Formula, Symmetry, Method, Remark, Result
SbAs, R3m, r²SCAN+D4, -, unit cell volume (hexagonal axes) 155.6 Å³; number of atoms in the cell 6
Bi4Se5S, C2/m, r²SCAN+rVV10, -, unit cell volume 594.4 Å³; number of formula units Z 2
RuNi3Si8, Cmmm, r²SCAN, -, unit cell volume (Z = 2) 322.5 Å³
BaSrHf2O6, P4/mmm, GGA-PBE, -, unit cell volume 144.6 Å³; number of formula units Z 1; volume per atom 14.46 Å³
NaRuPb2O6, R3, r²SCAN, -, "unit cell volume (hexagonal axes, 30 atoms) 404.5 Å³"
NaAg2F3, Pmmn, r²SCAN, -, unit cell volume 164.2 Å³; number of atoms in the cell 12; volume per atom 13.68 Å³
Tl3Cu4USe6, P21/c, r²SCAN, -, unit cell volume 1348 Å³; number of atoms in the cell 56; volume per atom 24.08 Å³
SiCl3, R-3, PET-MAD-S 1.6+D3(BJ) (machine-learned potential), -, unit cell volume (hexagonal axes) 686.9 Å³; number of atoms in the cell 24
Cd5Se3Te2, R3m, r²SCAN+SOC, -, unit cell volume (hexagonal axes) 939.2 Å³; number of formula units Z 3
Ga2Al3PSb4, R3m, PET-OMat-S (machine-learned potential), -, unit cell volume (hexagonal axes) 843.0 Å³; number of atoms in the cell 30
Fe2In, P-3m1, r²SCAN, -, unit cell volume 44.13 Å³; number of formula units Z 1
NdNiGe, Pnma, r²SCAN, -, unit cell volume 228.6 Å³; number of atoms in the cell 12
Mg2V2IBr7, Cm, PET-OMat-S+D3(BJ) (machine-learned potential), not the ground state, unit cell volume (24 atoms) 635.7 Å³; volume per atom 26.49 Å³
CrVF4, C2/m, r²SCAN, -, unit cell volume (12 atoms) 151.6 Å³; volume per atom 12.63 Å³
OsRh31Ge16, Pm, r²SCAN, -, unit cell volume (Z = 1) 667.7 Å³
Sn2GeSi, P3m1, RPBE, -, unit cell volume 119.4 Å³; number of formula units Z 1
K4CdCl6 (tetrapotassium cadmium hexachloride), R-3c, r²SCAN+rVV10, -, unit cell volume (hexagonal axes) 1837 Å³; number of formula units Z 6; volume per atom 27.83 Å³
HfSi3O8, C2/m, GGA-PBEsol, -, unit cell volume 213.6 Å³; number of formula units Z 2
B2Te5, I4/m, GGA-PBEsol, -, unit cell volume (Z = 2) 356.0 Å³
YPd, Cmcm, HSEsol, -, unit cell volume 173.7 Å³; number of formula units Z 4
ZrTe4, P4/mcc, r²SCAN, -, unit cell volume 326.0 Å³; number of formula units Z 2
Ca3Fe2O5, C2, r²SCAN+U, -, unit cell volume (Z = 4) 492.8 Å³; volume per atom 12.32 Å³
PdSeS, P212121, r²SCAN+rVV10, -, unit cell volume 246.7 Å³; number of formula units Z 4
RbCuSe, P-6m2, r²SCAN+rVV10, -, unit cell volume (3 atoms) 76.53 Å³
BaAg2SnTe3Se, P1, MACE-MPA-0 (machine-learned potential), -, unit cell volume 270.2 Å³; number of formula units Z 1; volume per atom 33.77 Å³
Ba2YCu3O7 (yttrium barium cuprate), Pmmm, GGA-PBEsol, -, unit cell volume 168.0 Å³; number of formula units Z 1; volume per atom 12.92 Å³
Cd4S3Te, P3m1, LDA, -, unit cell volume 206.3 Å³; number of formula units Z 1
Ca2Pt2Si, C2/c, r²SCAN, -, unit cell volume (20 atoms) 413.0 Å³; volume per atom 20.65 Å³
defect chalcopyrite HgAl2S4, -, r²SCAN, -, unit cell volume 318.6 Å³; number of atoms in the cell 14
IrSF, R3m, HSE06+D3, -, "unit cell volume (hexagonal axes, 9 atoms) 144.3 Å³; volume per atom 16.03 Å³"
SrPt5, P6/mmm, r²SCAN, -, unit cell volume (Z = 1) 112.1 Å³
TiNiSb, P4/nmm, SevenNet-l3i5 (machine-learned potential), -, unit cell volume (6 atoms) 99.53 Å³